Simulation summary

Q: What does r2SCAN give for Mo2C on ZnO(10-10)?
A: The interface energy is 1.92 J/m².

Q: What does r²SCAN+rVV10 give for cubic ordered RbIn0.5Ga0.5Br3 (Fm-3m, cubic)?
A: The calculated least direct gap is 1.64 eV.

Q: What does r²SCAN + SOC give for cryolite-type potassium hexafluoroyttrate (P2_1/c, monoclinic)?
A: The valence spin splitting is 0.00 meV, the valence spin splitting coefficient α is 0.00 eV Å, the conduction spin splitting is 0.00 meV and the conduction spin splitting coefficient α is 0.00 eV Å.

Task: estimate the HSE06 result for Vac(La) in rhombohedral La2MgNiO6 (lanthanum magnesium nickel oxide) (R-3, rhombohedral) (remark: further charges may be stable).
Answer: transition level above valence band (-2/-3) 0.95 eV and transition level below conduction band (-2/-3) 1.73 eV

Task: estimate the r2SCAN result for the (1 1 0) surface of tetragonal HfTi4Bi4 intermetallic (I4/m, tetragonal) (top layer Bi, then Ti).
Answer: outer atoms move out from slab middle (Bi) 0.01 Å

Q: What does HSE06 give for Al(Be) in chalcopyrite BeGeAs2 (remark: further charges may be stable)?
A: The transition level above valence band (+1/0) is 1.26 eV and the transition level below conduction band (+1/0) is 0.03 eV.

Q: What does r²SCAN with hybrid band edges give for a-Si0.9Al0.1O1.95 on a GaSb substrate (remark: a learned potential made the glass; this method failed its lab check)?
A: The electron barrier is 4.138 eV and the hole barrier is 4.665 eV.

Task: estimate the r2SCAN result for cubic SrCaPtAu intermetallic (F-43m, cubic).
Answer: states at the Fermi level per eV per atom of its element (Sr 4d) 0.78, states at the Fermi level per eV per atom of its element (Ca 3d) 0.48, states at the Fermi level per eV per atom of its element (Pt 5d) 0.12 and states at the Fermi level per eV per atom of its element (Au 5d) 0.035

Task: estimate the r2SCAN result for the (1 0 1) surface of orthorhombic HfCoSi (hafnium cobalt silicide) (Pnma, orthorhombic).
Answer: surface energy 2.18 J/m²

Q: What does r2SCAN give for trirutile Al2TeO6?
A: The energy above hull is 0.0 meV/atom, the cohesive energy is 5.32 eV/atom, the density is 5.32 g/cm³ and the formation energy with spin-orbit coupling is -2.372 eV/atom.

Task: estimate the r²SCAN with HSE06 band edges result for Nb(i) in orthorhombic CuNbS3 (copper niobium sulfide) (Pnma, orthorhombic) (growth conditions most conducive to defect formation) (remark: further charges may be stable).
Answer: formation energy with Fermi level at valence band top (charge +5) -0.68 eV, formation energy with Fermi level at valence band top (charge +4) -0.42 eV, formation energy with Fermi level at valence band top (charge +3) 0.10 eV and formation energy with Fermi level at valence band top (charge +2) 0.92 eV

Task: estimate the r²SCAN shifted to the HSE06 gap result for TlEuMo2O8 (Pbcn).
Answer: refractive index at 589 nm (along a) 2.05, refractive index at 589 nm (along b) 2.06 and refractive index at 589 nm (along c) 2.06

Task: estimate the r2SCAN result for tetragonal Y2IrPd3Ga4 intermetallic (P-4m2, tetragonal).
Answer: nearest neighbours (Pd–Ga) 2.44 Å, nearest neighbours (Ir–Ga) 2.49 Å and nearest neighbours (Y–Ga) 3.18 Å

Q: What does r²SCANh give for orthorhombic Pb4Lu2O7 (lead lutetium oxide) (Iba2, orthorhombic)?
A: The calculated least direct gap is 3.55 eV, the calculated band gap with spin-orbit coupling is 3.45 eV, the density is 8.78 g/cm³ and the energy above competing phases is 44 meV/atom.

Task: estimate the HSE06 result for zinc substitution for gallium at the ZrB2(0001)/GaN(0001) interface (2.85×10¹⁴ cm⁻²) (remark: the reference site may not be converged; a lone dopant may differ; an idealized interface; the same calculation in r2SCAN failed its lab check on Si and Ge).
Answer: segregation energy (from the interior of GaN) -1.29 eV

Q: What does r2SCAN give for ScCo2RhB (P4/mmm) (remark: metallic, and in good metals electrons carry most of the heat)?
A: The bulk over shear modulus is 1.92, the longitudinal sound speed is 6.28 km/s, the transverse sound speed is 3.48 km/s, the mean sound speed is 3.88 km/s, the Debye temperature is 500 K and the minimum lattice thermal conductivity is 1.4 W/(m K).